{"compound": "LiNbB4", "space_group": "Pmmm", "method": "r²SCAN", "crystal density [g/cm3]": 4.48, "formation energy with respect to competing phases [meV/atom]": 69, "cohesive energy [eV/atom]": 5.94, "DOS(EF) [per eV per atom]": 0.23}
{"compound": "LuOCl", "space_group": "Amm2", "method": "r²SCAN", "crystal density [g/cm3]": 6.59, "formation energy with respect to competing phases [meV/atom]": 96, "cohesive energy [eV/atom]": 6.11}
{"compound": "C3H3O2Br", "space_group": "Cmc21", "method": "r2SCAN+D4", "crystal density [g/cm3]": 2.34, "formation energy with respect to competing phases [meV/atom]": 289}
{"compound": "Fe2Ir", "space_group": "Cmcm", "method": "r²SCAN", "crystal density [g/cm3]": 12.90, "formation energy with respect to competing phases [meV/atom]": 20, "cohesive energy [eV/atom]": 5.64, "DOS(EF) [per eV per atom]": 0.40}
{"compound": "thorium beryllium germanide (ThBe2Ge2)", "space_group": "I4/mmm", "method": "r²SCAN", "crystal density [g/cm3]": 7.89, "cohesive energy [eV/atom]": 4.60, "DOS(EF) [per eV per atom]": 0.246}
{"compound": "manganese sulfide (MnS3)", "space_group": "P21/m", "method": "PBE", "crystal density [g/cm3]": 2.82, "formation energy with respect to competing phases [meV/atom]": 89, "cohesive energy [eV/atom]": 3.61, "DOS(EF) [per eV per atom]": 0.47}
{"compound": "LiSiF5", "space_group": "C2/c", "method": "r2SCAN+rVV10", "crystal density [g/cm3]": 2.98, "formation energy with respect to competing phases [meV/atom]": 32, "cohesive energy [eV/atom]": 4.94}
{"compound": "SrHg2", "space_group": "I4/mmm", "method": "r²SCAN", "crystal density [g/cm3]": 9.61, "formation energy with respect to competing phases [meV/atom]": 49, "cohesive energy [eV/atom]": 1.42, "DOS(EF) [per eV per atom]": 0.30}
{"compound": "orthorhombic perovskite SrOsO3", "method": "r²SCAN", "crystal density [g/cm3]": 8.77, "formation energy with respect to competing phases [meV/atom]": 68, "cohesive energy [eV/atom]": 5.62, "DOS(EF) [per eV per atom]": 0.22}
{"compound": "CsCr2As2", "space_group": "I4/mmm", "method": "r²SCAN", "crystal density [g/cm3]": 4.68, "formation energy with respect to competing phases [meV/atom]": -52, "cohesive energy [eV/atom]": 3.16, "DOS(EF) [per eV per atom]": 0.34}
{"compound": "Pb(SCN)Cl", "space_group": "P-1", "method": "r²SCAN", "crystal density [g/cm3]": 4.35, "cohesive energy [eV/atom]": 4.27}
{"compound": "BiPoBr", "space_group": "R-3m", "method": "rev-vdW-DF2", "crystal density [g/cm3]": 7.55}
{"compound": "LiCaN", "space_group": "P42/mmc", "method": "r²SCAN", "crystal density [g/cm3]": 2.21, "formation energy with respect to competing phases [meV/atom]": 14, "cohesive energy [eV/atom]": 3.58}
{"compound": "Cs2TlAsO3", "space_group": "R3m", "method": "r²SCAN", "crystal density [g/cm3]": 5.52, "formation energy with respect to competing phases [meV/atom]": 42, "cohesive energy [eV/atom]": 3.59}
{"compound": "NbSe2Cl2", "space_group": "C2/m", "method": "r²SCAN", "crystal density [g/cm3]": 4.28, "formation energy with respect to competing phases [meV/atom]": 2, "cohesive energy [eV/atom]": 3.94}
{"compound": "Al3B2P5O20", "space_group": "P21", "method": "r²SCAN", "crystal density [g/cm3]": 2.46, "formation energy with respect to competing phases [meV/atom]": 18, "cohesive energy [eV/atom]": 5.92}
{"compound": "ordered Cs0.5Rb0.5Au", "space_group": "Pmmn", "method": "PBE", "crystal density [g/cm3]": 5.27, "cohesive energy [eV/atom]": 2.18}
{"compound": "TlAgI2", "space_group": "I4/mcm", "method": "r2SCAN+rVV10", "crystal density [g/cm3]": 7.14, "formation energy with respect to competing phases [meV/atom]": -2, "cohesive energy [eV/atom]": 2.62}
{"compound": "ScPd2Si2", "space_group": "I4/mmm", "method": "r²SCAN", "crystal density [g/cm3]": 6.52, "formation energy with respect to competing phases [meV/atom]": -4, "cohesive energy [eV/atom]": 5.15, "DOS(EF) [per eV per atom]": 0.52}
{"compound": "lithium molybdenum oxide (LiMoO2)", "space_group": "C2/m", "method": "r2SCAN+U", "crystal density [g/cm3]": 5.49}
{"compound": "intermetallic ZnAl3", "space_group": "Pm-3m", "method": "r²SCAN", "crystal density [g/cm3]": 3.86, "formation energy with respect to competing phases [meV/atom]": 40, "DOS(EF) [per eV per atom]": 0.36}
{"compound": "orthorhombic SnSe", "space_group": "Pnma", "method": "vdW-DF-cx", "crystal density [g/cm3]": 6.26, "formation energy with respect to competing phases [meV/atom]": -88, "experiment": "density = 6.179 g/cm³"}
{"compound": "MoBr3", "space_group": "R-3c", "method": "r2SCAN+rVV10", "crystal density [g/cm3]": 5.34, "formation energy with respect to competing phases [meV/atom]": 98, "cohesive energy [eV/atom]": 3.28, "experiment": "MoBr3 (hexagonal, P63/mcm): density = 4.89 g/cm³ (298 K)"}
{"compound": "intermetallic GdPtZn2", "space_group": "I4/mmm", "method": "r²SCAN", "crystal density [g/cm3]": 11.60, "formation energy with respect to competing phases [meV/atom]": 174, "cohesive energy [eV/atom]": 3.76, "DOS(EF) [per eV per atom]": 0.41}
{"compound": "cesium silver aluminum fluoride (Cs2AgAlF6)", "space_group": "R-3m", "method": "r²SCAN", "crystal density [g/cm3]": 4.92, "formation energy with respect to competing phases [meV/atom]": -22, "cohesive energy [eV/atom]": 4.37}
{"compound": "PtGeO4", "space_group": "I41md", "method": "r²SCAN", "crystal density [g/cm3]": 9.08, "cohesive energy [eV/atom]": 4.71}
{"compound": "cesium lead hydride (CsPbH3)", "space_group": "Pm-3m", "method": "r2SCAN+rVV10", "crystal density [g/cm3]": 5.87, "formation energy with respect to competing phases [meV/atom]": 171, "cohesive energy [eV/atom]": 2.17, "DOS(EF) [per eV per atom]": 0.01}
{"compound": "Bi2Sn2PoTe4", "space_group": "P-3m1", "method": "optB86b-vdW", "crystal density [g/cm3]": 7.46, "formation energy with respect to competing phases [meV/atom]": 23}
{"compound": "zirconium titanium boride (Zr6Ti7B16)", "space_group": "R-3m", "method": "r²SCAN", "crystal density [g/cm3]": 5.42, "formation energy with respect to competing phases [meV/atom]": 37, "cohesive energy [eV/atom]": 6.61, "DOS(EF) [per eV per atom]": 0.24}
{"compound": "RbSbS2", "space_group": "C2/c", "method": "r²SCAN", "crystal density [g/cm3]": 3.41, "formation energy with respect to competing phases [meV/atom]": -29, "cohesive energy [eV/atom]": 3.16}
{"compound": "barium magnesium zinc arsenide (BaMgZnAs2)", "space_group": "Cmme", "method": "r²SCAN", "crystal density [g/cm3]": 5.12, "formation energy with respect to competing phases [meV/atom]": 32, "cohesive energy [eV/atom]": 3.16}
{"compound": "rock-salt NdN", "method": "r²SCAN", "crystal density [g/cm3]": 7.65, "formation energy with respect to competing phases [meV/atom]": -255, "experiment": "density = 7.69 g/cm³ (cubic, theoretical density)"}